Simulation summary

CaLaCuSeS2 (space group Cmcm) was studied in r2SCAN, where its compression modulus equals 48 GPa.
C7H5NO5Pb (space group P21/c, No. 14) was studied in r2SCAN+rVV10, where its EFG Vzz (N) equals -7.37 ×10²¹ V/m², its asymmetry parameter of the electric field gradient at N equals 0.20, its absolute value of the nuclear quadrupole coupling constant of nitrogen equals 3.64 MHz, its highest pure quadrupole resonance frequency of nitrogen equals 2.92 MHz, its EFG Vzz (Pb) equals 17.4 ×10²¹ V/m² and its asymmetry parameter of the electric field gradient at Pb equals 0.87.
Within r2SCAN, BiAl2S4 (bismuth aluminum sulfide) (space group P4/nnc, No. 126) is found to have an optical permittivity ε_opt of 5.72, an ionic contribution to the dielectric constant of 7.39, a refractive index of 2.39, a refractive index anisotropy (Δn) of 0.131, an electronic zero-frequency reflectivity R(0) of 0.168 and an electronic polarisability of 25.3 Å³ per formula unit.
Vanadium at the magnesium position in MgCd4Se5 (magnesium cadmium selenide) (space group I-4, No. 82) (at the allowed chemical potentials that minimize its formation energy) was studied in r2SCAN+rVV10 with HSE06 band edges, where its formation energy in the +3 charge state with the Fermi level at the valence band maximum equals -0.35 eV, its formation energy in the +2 charge state with the Fermi level at the valence band maximum equals -0.53 eV, its formation energy in the +1 charge state with the Fermi level at the valence band maximum equals -0.48 eV, its formation energy in the 0 charge state with the Fermi level at the valence band maximum equals 1.16 eV and its formation energy in the -1 charge state with the Fermi level at the valence band maximum equals 4.04 eV.
Within HSE06, Se_Sb in CsK2Sb (cesium potassium antimonide) (space group Fm-3m, No. 225) (1 of 8 replaced) is found to have a calculated largest energy gap near the Fermi level of 1.259 eV and a calculated HOMO-LUMO energy gap ΔEHL of 0.000 eV. When CsK2Sb (cubic, AlCu2Mn type, Fm-3m) is measured, the band gap is 1.0 eV (p-type).
Cr on amorphous HfSiO4 was studied in r2SCAN with HSE06 band edges (remark: a learned potential made the glass; doubtful), where its ΦBp equals 4.62 eV.
intermetallic Cr2Co (space group Fd-3m, No. 227) (-1.5% (111) biaxial strain) was studied in r2SCAN+rVV10, where its mean atomic volume equals 10.9 A^3/atom.
intermetallic SrZnIn6 (space group P4/mmm, No. 123) was studied in r2SCAN, where its EFG Vzz (Sr) equals 0.62 ×10²¹ V/m², its asymmetry parameter of the electric field gradient at Sr equals 0.00, its absolute value of the nuclear quadrupole coupling constant of strontium equals 4.59 MHz, its highest pure quadrupole resonance frequency of strontium equals 0.765 MHz, its EFG Vzz (Zn) equals -0.19 ×10²¹ V/m² and its asymmetry parameter of the electric field gradient at Zn equals 0.00.
intermetallic IrNiAg3Ru2 (space group Cm, No. 8) was studied in r2SCAN, where its mean atomic volume equals 15.0 A^3/atom.
NbCrGaC (niobium chromium gallium carbide) (space group P-6m2, No. 187) was studied in r2SCAN, where its average Nb Bader charge equals 1.18 e, its average Cr Bader charge equals 1.03 e, its average Ga Bader charge equals -0.53 e and its average C Bader charge equals -1.69 e.
tolovkite (IrSbS) (space group P213, No. 198) was studied in full matrix elements in PBEsol, on HSE06's bands, where its mobility of holes computed using the full matrix elements equals 210 cm² V⁻¹ s⁻¹.
CaYMgAg (space group P4mm) was studied in r2SCAN, where its Re(ε) at 633 nm equals -4.3 and its absorptive part ε2 of the complex permittivity for 633 nm light equals 8.4.
Within r2SCAN, In5PAs4 (space group I-4m2) (+1.2% biaxial strain in the (001) plane) is found to have a strain perpendicular to the (001) plane of -1.325 %.
intermetallic MnNi5Rh4 (space group C2/m, No. 12) was studied in r2SCAN, where its Mn 3d partial density of states at the Fermi level per eV per Mn atom equals 0.60, its Ni 3d partial density of states at the Fermi level per eV per Ni atom equals 0.98 and its Rh 4d partial density of states at the Fermi level per eV per Rh atom equals 1.17.
Within r2SCAN with HSE06's shift, a-Si0.288C0.315N0.397:H (27 at.% H, 2.923 g/cc) (remark: a learned potential made the glass; this method failed a lab check: refractive index) is found to have an index of refraction (n) for 633 nm light of 2.237.
InRuF6 (indium ruthenium fluoride) (space group R-3, No. 148) was studied in r2SCAN and HSE06, where its optical permittivity ε_opt equals 2.56, its ionic contribution to the dielectric constant equals 2.75, its refractive index equals 1.60, its refractive index anisotropy (Δn) equals 0.023, its electronic zero-frequency reflectivity R(0) equals 0.053 and its electronic polarisability equals 8.76 Å³ per formula unit.
Within r2SCAN, WRu2Pt (space group P4/mmm) is found to have a DOS(EF) (with SOC) of 0.42 per eV per atom and a cohesive energy including spin-orbit coupling of 6.41 eV/atom.
intermetallic Sc2Mg3Ru (space group P4/mmm, No. 123) was studied in r2SCAN, where its single-crystal elastic constant C11 equals 149 GPa, its single-crystal elastic constant C12 equals 18.8 GPa, its single-crystal elastic constant C13 equals 44.5 GPa, its single-crystal elastic constant C33 equals 61.0 GPa, its single-crystal elastic constant C44 equals 53.3 GPa and its single-crystal elastic constant C66 equals 21.7 GPa.
Within r2SCAN, Mo2O5F2 (space group Fmm2, No. 42) is found to have a modulus of elasticity in shear of 31 GPa and an elastic modulus of 73 GPa.
Within r2SCAN+rVV10, CaGe5(P2Se6)3 (space group Pc, No. 7) is found to have a modulus of elasticity in shear of 15 GPa and an elastic modulus of 37 GPa.
K2TlGaF6 (potassium thallium gallium fluoride) (space group R-3, No. 148) was studied in r2SCAN, where its 4s-projected electron count per Ga site in the occupied bands equals 0.4, its DOS-weighted average of E − E_VBM over occupied Ga 4s states equals -5.82 eV, its 4p-projected electron count per Ga site in the occupied bands equals 0.6, its DOS-weighted average of E − E_VBM over occupied Ga 4p states equals -3.81 eV, its 2p-projected electron count per F site in the occupied bands equals 5.7 and its DOS-weighted average of E − E_VBM over occupied F 2p states equals -2.48 eV.
Within r2SCAN+rVV10, Fm-3m Ir(111) grown on P42/n Nb3Si(110) is found to have an ideal work of separation (W_sep) of 6.26 J/m2, a shortest interatomic distance across the interface of 2.48 Å and a contact potential difference of 1.16 eV.
Within r2SCAN, intermetallic Au3Zn2In2 (space group C2/m, No. 12) is found to have an unscreened plasma energy of the conduction electrons of 7.46 eV, a smallest principal value of unscreened ħω_p of 6.61 eV, an energy of the lowest-lying plasmon of 10.94 eV, a −ε′/ε″ (633 nm) of 1.2, a solar absorptance of an opaque sample of 22 % and a luminous transmittance of a 10 nm thick film of 24 %.
Within r2SCAN, intermetallic Mg2VNi3Bi3 (space group Cc, No. 9) is found to have a net magnetization of 0.00 Bohr magnetons per atom.
CaAs2O6 (space group P63/mcm, No. 193) (for T = 300 K) was studied in r2SCAN, where its a-axis lattice thermal conductivity of a single 100 nm grain equals 14 W m⁻¹ K⁻¹, its lattice thermal conductivity along the b axis within a single 100 nm grain equals 14 W m⁻¹ K⁻¹ and its single-grain lattice thermal conductivity κl (c axis, 100 nm grain) equals 5.2 W m⁻¹ K⁻¹.
Interstitial H in TiSn3O8 (space group Immm) (in the growth that favours it most) was studied in r2SCAN with HSE06 band edges (remark: further charges may be stable), where its formation energy in the +1 charge state with the Fermi level at the valence band maximum equals -1.99 eV and its formation energy in the 0 charge state with the Fermi level at the valence band maximum equals 1.11 eV.
Within r2SCAN, CdZn7Se8 (cadmium zinc selenide) (space group F-43m, No. 216) (for T = 300 K) is found to have a third- to second-order force ratio F3/F2 in percent at classical thermal displacements of 22 and a 100 × τ_4ph⁻¹/τ_total⁻¹ for heat-carrying modes of 15.
Within r2SCAN, Nb2CoB2 (niobium cobalt boride) (space group P4/mbm, No. 127) is found to have an average interband ε₂ between 800 and 2500 nm of 29.
Within PBEsol+DMFT at 600 K, paramagnetic, Sc2TiN3 (scandium titanium nitride) (space group P-3m1, No. 164) (double counting: following, bands: pbesol, kelvin: 600) is found to have a DMFT spectral gap in the paramagnetic state of 0.0 eV, a DFT+DMFT mass enhancement factor of 1.12, a coefficient of the T-linear electronic heat capacity per formula unit in DMFT of 3.2 mJ/(mol K²), a local magnetic moment at long times in dynamical mean-field theory of 0.09 Bohr magnetons and a DMFT instantaneous local magnetic moment of 1.37 Bohr magnetons.
Within r2SCAN, intermetallic IrPd2In3 (space group Cmmm, No. 65) is found to have a density of states at the Fermi level of 0.44 per eV per atom.
the Ag2GaSbTe4 (1 1 2) surface (space group Fmm2, No. 42) (terminated by 2 Te over GaTe) was studied in r2SCAN+rVV10, where its work function φ equals 4.62 eV.
Within r2SCAN shifted to the HSE06 gap, Sr2InSbO6 (space group P21/c) is found to have an energy at which direct absorption first reaches 1 per micrometre of 4.09 eV, a calculated energy difference ΔE (absorption onset minus band gap) of 0.53 eV, an energy at which direct absorption first reaches 10 per micrometre of 4.51 eV, a direct contribution to the absorption coefficient at 589 nm of 0.00 per μm and an ideal solar conversion efficiency of a 0.5 micron thick PV cell without phonon-assisted absorption of 0.0 %.